DFT results

crystal; space group; theory; result
dicalcium magnesium disilicate; P-42_1m; HSE06+D3; "unit cell volume (Z = 2) 297.8 Å³; volume per atom 12.41 Å³"
gupeiite (triiron silicide); -; AM05; "unit cell volume 168.3 Å³; number of atoms in the cell 16"
Ti3CdC; Pm-3m; DFT-PBEsol; unit cell volume (5 atoms) 73.68 Å³
diaspore (HAlO2); -; MACE-MPA-0 (machine-learned potential); "unit cell volume 121.8 Å³; number of atoms in the cell 16"
layered lithium niobite; -; DFT-HSE06; "unit cell volume (Z = 2) 75.27 Å³; volume per atom 9.409 Å³"
FeSi-type OsSi; P213; DFT-r2SCAN; "unit cell volume 107.7 Å³; number of formula units Z 4; volume per atom 13.46 Å³"
RbTmZnBr6; P312; r2SCAN+rVV10; "unit cell volume 310.3 Å³; number of formula units Z 1; volume per atom 34.48 Å³"
K4HF3; Pm-3m; PET-MAD-S 1.6 (machine-learned potential); "unit cell volume 155.2 Å³; number of atoms in the cell 8"
YSc7N8; Cmmm; SevenNet-0 (machine-learned potential); unit cell volume (Z = 2) 381.9 Å³
Sr7Se2Cl10; C2/m; DFT-PBE; "unit cell volume 1242 Å³; number of atoms in the cell 38; volume per atom 32.69 Å³"
HfZr2GeO8; P2/m; MACE-MPA-0 (machine-learned potential); "unit cell volume 130.6 Å³; number of atoms in the cell 12; volume per atom 10.89 Å³"
CuCrAsBr; R3m; DFT-PBE; "unit cell volume (hexagonal axes) 247.8 Å³; number of formula units Z 3"
Ac2MgO4; I4/mmm; DFT-r2SCAN; "unit cell volume 205.5 Å³; number of atoms in the cell 14; volume per atom 14.68 Å³"
HfCu3S4; P-43m; optB88-vdW; unit cell volume (Z = 1) 171.9 Å³
HfCo2Bi; P6_3/mmc; r2SCAN+rVV10; "unit cell volume 132.5 Å³; number of atoms in the cell 8; volume per atom 16.56 Å³"
RbCaSb; P4/nmm; DFT-HSE06; "unit cell volume 248.3 Å³; number of formula units Z 2"
zinc tin nitride; R3m; PET-MAD-S 1.6 (machine-learned potential); unit cell volume (hexagonal axes, 12 atoms) 162.8 Å³
PtAgCuIn; Pmmm; DFT-PBEsol; "unit cell volume 62.94 Å³; number of atoms in the cell 4"
SnAs4Te4; P-3m1; r2SCAN+rVV10; unit cell volume (Z = 1) 240.0 Å³
Ti6WIn; R-3m; DFT-r2SCAN; "unit cell volume (hexagonal axes) 424.1 Å³; number of formula units Z 3"
Mg6MnO8; Fm-3m; MACE-MPA-0 (machine-learned potential); "unit cell volume (60 atoms) 615.5 Å³; volume per atom 10.26 Å³"
GeO2; I41/amd; DFT-PBE; "unit cell volume (12 atoms) 134.7 Å³; volume per atom 11.23 Å³"
Ag2SnSeTe2; Cmc2_1; mBEEF; unit cell volume (24 atoms) 762.7 Å³
Ru2SnGe2; P-4c2; DFT-r2SCAN; "unit cell volume 336.2 Å³; number of atoms in the cell 20; volume per atom 16.81 Å³"